* Zr5Ge3 (space group No. 193), at 600 K: DFT (r2SCAN) (remark: metallic, and in good metals electrons carry most of the heat; by r2SCAN, their part is 17 W/(m K) at 300 K; the lattice part leaves out scattering by electrons, so may be too high) lattice thermal conductivity κL 6.0 W/(m K), isotopically pure lattice thermal conductivity 6.4 W/(m K), polycrystalline lattice thermal conductivity (100 nm grain size) 4.5 W/(m K), lattice contribution to the thermal diffusivity 2.9 mm²/s, CV 2.05 MJ/(m³ K), heat-capacity-weighted mean anharmonic linewidth relative to frequency (%) 0.70
* Zn2WO4 (space group No. 15), chlorine substituting for oxygen, site 8f at 0.15 0.29 0.68: r2SCAN with HSE06 band edges (remark: further charges may be stable) zero-phonon line (ZPL) for electron capture at q = 0 0.97 eV, classical electron capture barrier for charge state 0 0.00 eV